Q: What does PET-OMAD-S+D3(BJ) (machine-learned potential) give for low cristobalite (SiO2)?
A: The volume of the unit cell is 162.1 Å³ and the number of formula units Z is 4.

Q: What does SCAN give for cubic N1 Ti1 Zr3 (space group Pm-3m)?
A: The volume of the unit cell (5 atoms) is 90.66 Å³ and the volume per atom is 18.13 Å³.

Q: What does r2SCAN give for orthorhombic Ba1 La3 Sr4 Zn2 (space group Amm2)?
A: The volume of the unit cell is 842.6 Å³ and the number of atoms in the cell is 20.

Q: What does PBEsol give for triclinic Al5 As6 Ga3 In4 P6 (space group P1)?
A: The volume of the unit cell is 555.4 Å³, the number of formula units Z is 1 and the volume per atom is 23.14 Å³.

Q: What does r2SCAN give for tetragonal Co1 Si3 Th1 (space group I4mm)?
A: The volume of the unit cell (Z = 2) is 163.2 Å³.

Task: estimate the PBEsol result for B2 MgLu (space group Pm-3m).
Answer: volume of the unit cell 50.10 Å³ and number of formula units Z 1

Task: estimate the PBEsol result for AlInGaTe3 (space group C2/m).
Answer: volume of the unit cell (Z = 4) 623.4 Å³ and volume per atom 25.97 Å³

Q: What does r2SCAN give for orthorhombic C2 Hf1 N2 Nb3 (space group Pmmm)?
A: The volume of the unit cell (8 atoms) is 90.07 Å³.

Task: estimate the r²SCAN+U result for rhombohedral O8 S2 Tl1 V1 (space group R-3).
Answer: volume of the unit cell (hexagonal axes, Z = 3) 502.6 Å³

Task: estimate the r2SCAN result for SrCaCo4As4 (space group Cmmm).
Answer: volume of the unit cell 345.8 Å³, number of atoms in the cell 20 and volume per atom 17.29 Å³

Task: estimate the r2SCAN result for orthorhombic Ag1 Ge4 Ir1 La2 (space group Amm2).
Answer: volume of the unit cell 345.6 Å³ and number of formula units Z 2

Task: estimate the PBE+D3(BJ) result for InSb-I.
Answer: volume of the unit cell (8 atoms) 277.1 Å³ and volume per atom 34.64 Å³

Task: estimate the PBEsol result for orthorhombic Al5 As2 P3 (space group Imm2).
Answer: volume of the unit cell 427.5 Å³, number of formula units Z 2 and volume per atom 21.37 Å³

Q: What does r²SCAN+U give for CeCr3Re4O12 (space group Im-3)?
A: The volume of the unit cell is 447.6 Å³ and the number of atoms in the cell is 40.

Q: What does HISS give for hexagonal Au1 Fe1 P2 Sr2 (space group P-6m2) (remark: not the ground state; doubtful)?
A: The volume of the unit cell is 136.2 Å³, the number of formula units Z is 1 and the volume per atom is 22.70 Å³.

Q: What does r²SCANh give for perovskite RbMnF3 (space group Pm-3m)?
A: The volume of the unit cell is 75.20 Å³ and the number of atoms in the cell is 5.

Task: estimate the r²SCAN+D3(BJ)-ATM result for Al2TaC2 (space group C2/c).
Answer: volume of the unit cell (20 atoms) 232.7 Å³ and volume per atom 11.63 Å³

Q: What does HISS give for trigonal Cd6 S1 Se3 Te2 (space group P31m)?
A: The volume of the unit cell (12 atoms) is 358.0 Å³ and the volume per atom is 29.84 Å³.

Q: What does PBEsol give for tetragonal As3 Ca4 Cu4 Sb1 (space group I4mm)?
A: The volume of the unit cell is 472.8 Å³ and the number of formula units Z is 2.

Task: estimate the r2SCAN result for hexagonal Ca3 Cu1 In3 Si2 (space group P-62m).
Answer: volume of the unit cell 201.7 Å³ and number of atoms in the cell 9

Q: What does r2SCAN give for C15 ZrIr2?
A: The volume of the unit cell is 402.7 Å³ and the number of atoms in the cell is 24.

Task: estimate the PBEsol result for cubic Al1 Be4 Co1 (space group F-43m).
Answer: volume of the unit cell 208.4 Å³ and number of atoms in the cell 24

Task: estimate the MS1 result for tetragonal Ge1 Mg1 P2 (space group I-42d).
Answer: volume of the unit cell 354.0 Å³, number of atoms in the cell 16 and volume per atom 22.12 Å³

Q: What does r²SCAN+rVV10 give for orthorhombic Cu1 Se2 Ta1 (space group Pnnm)?
A: The volume of the unit cell is 293.6 Å³ and the number of formula units Z is 4.

Q: What does r2SCAN give for CaF2-type NiSi2?
A: The volume of the unit cell is 156.2 Å³ and the number of formula units Z is 4.

Q: What does r²SCAN+rVV10 give for monoclinic Cl8 K2 Mg3 (space group C2/m)?
A: The volume of the unit cell is 676.3 Å³ and the number of atoms in the cell is 26.

Task: estimate the PET-OMat-S (machine-learned potential) result for orthorhombic Cd2 S1 Se2 Zn1 (space group Cmc2_1).
Answer: volume of the unit cell (Z = 4) 631.4 Å³ and volume per atom 26.31 Å³

Task: estimate the PBEsol result for cubic Au1 Ba2 O6 Y1 (space group Fm-3m).
Answer: volume of the unit cell 578.2 Å³ and number of formula units Z 4

Task: estimate the AM05 result for WNi3In2 (space group P4/mmm).
Answer: volume of the unit cell (6 atoms) 84.47 Å³ and volume per atom 14.08 Å³

Q: What does r2SCAN give for triclinic Mo1 O4 Ta1 (space group P-1)?
A: The volume of the unit cell (12 atoms) is 137.9 Å³ and the volume per atom is 11.49 Å³.

Q: What does vdW-DF3-opt2 give for tetragonal Cu4 O3 (space group I4_1/amd)?
A: The volume of the unit cell is 337.7 Å³, the number of atoms in the cell is 28 and the volume per atom is 12.06 Å³.

Q: What does r²SCAN+D3(BJ) give for trigonal Mo2 S1 Se2 Te1 (space group P3m1)?
A: The volume of the unit cell is 125.0 Å³ and the number of atoms in the cell is 6.